DFT results

formula, space group, case, theory, remark, result
Hf3SiC, Pm-3m, -, HSE06, -, lowest optical phonon at the zone centre (negative if imaginary) -80.37 cm⁻¹
Tl2CoCr2Se6, C2/m, -, r2SCAN, -, computed band gap with spin-orbit coupling 0.00 eV
WFe14Al, P4/mmm, -, r2SCAN, -, site moments (W) -0.72 μB; site moments (Al) -0.14 μB
Zn2TaN3, Cmc2_1, "Zn antisite on the N site (Zn_N), site 4a at 0 0.35 0.86", HSE06, further charges may be stable, transition level above valence band (+3/+2) 1.53 eV; transition level below conduction band (+3/+2) 1.96 eV; transition level above valence band (+2/+1) 1.86 eV; transition level below conduction band (+2/+1) 1.64 eV; transition level above valence band (+1/0) 2.50 eV; transition level below conduction band (+1/0) 0.99 eV
YAgZn4, F-43m, -, r2SCAN, -, plasma frequency 5.40 eV; rms Fermi velocity 6.33 ×10⁵ m/s; resistivity times mean free path 11.3 ×10⁻¹⁶ Ω m²
CaInSn, P6_3/mmc, -, r2SCAN, -, absorption of a small sphere in water (400 to 700 nm) 11 μm²/μm³; absorption of a small sphere in water (700 to 1350 nm) 2.0 μm²/μm³
ScNiAl2, Cmcm, -, r2SCAN, -, "rms displacement at 298 K (Al, a) 0.075 Å; rms displacement at 298 K (Al, b) 0.082 Å; rms displacement at 298 K (Al, c) 0.070 Å"
PbLu2Te4, P2/m, -, r2SCAN+rVV10, -, energy above hull 37 meV/atom; cohesive energy 4.40 eV/atom; density 7.43 g/cm³; formation energy with spin-orbit coupling -1.172 eV/atom